compound, space group, method, result
LiCoAs, P4/nmm, PET-OMat-S (machine-learned potential), conventional cell volume 85.88 Å³; number of formula units Z 2
Bi2GaO5, Cc, hybrid DFT (HSE06), conventional cell volume (Z = 8) 981.8 Å³; volume per atom 15.34 Å³
Hg2PbSiP4, I-4, DFT (PBEsol), unit cell volume (16 atoms) 378.0 Å³
Mo2RhCu, Pmmm, GAM, cell volume V (Z = 1) 57.67 Å³; volume per atom 14.42 Å³
Zn2In2Se3S, P4/mmm, PET-OMat-S (machine-learned potential), unit cell volume 175.4 Å³; number of formula units Z 1
In2AlP2As, Cm, DFT (r2SCAN), unit-cell volume (12 atoms) 295.4 Å³
cadmium orthosilicate, C2/m, r2SCANh, volume of the conventional unit cell (14 atoms) 149.5 Å³
W2MoTe2Se4, Amm2, r2SCAN+D4, cell volume (18 atoms) 452.5 Å³
Ta3InC, Pm-3m, PET-OMAD-S (machine-learned potential), unit cell volume (Z = 1) 79.07 Å³
FeAlGe2, R-3m, DFT (r2SCAN), "volume of the conventional unit cell (hexagonal axes, Z = 12) 925.4 Å³"
CoGeS4, P1, r2SCAN+rVV10, volume of the conventional unit cell 455.3 Å³; number of atoms in the cell 24
Cs2Hg3S4, Ibam, vdW-DF-cx, unit cell volume (Z = 4) 1038 Å³
HfCo6Ge6, P6/mmm, DFT (PBEsol), unit cell volume (Z = 1) 165.1 Å³
ordered Hf0.75Ti0.25N, Cmmm, DFT (PBEsol), cell volume (16 atoms) 175.1 Å³
Ca3Mg, Pm-3m, WC, volume of the conventional unit cell (Z = 1) 141.2 Å³
Bi3SbGa2Te9, Cm, r2SCAN+rVV10, volume of the unit cell 1003 Å³; number of formula units Z 2